RPA@r2SCAN gives CuRh3Al4 [Im-3m] (remark: doubtful: the cell and its end members may not have kept one structure) an excess enthalpy over a mechanical mixture of Pm-3m RhAl and Pm-3m CuAl of 11.42 meV per atom.